Calculated properties

orthorhombic CuPd₂Ge (Pmmn, No. 59); PET-OMat-S (machine-learned potential); unit cell volume (Z = 2) 114.5 Å³; volume per atom 14.32 Å³
monoclinic AlB₃N₃As (Cm, No. 8); PET-OMat-S (machine-learned potential); unit cell volume (16 atoms) 170.4 Å³
trigonal Sn₃BiTe₂ (P3̄m1, No. 164); r2SCAN+rVV10; unit cell volume (12 atoms) 393.8 Å³
orthorhombic AuRbCsBr₄ (Pmmm, No. 47); DFT-PBEsol; unit cell volume (Z = 1) 271.0 Å³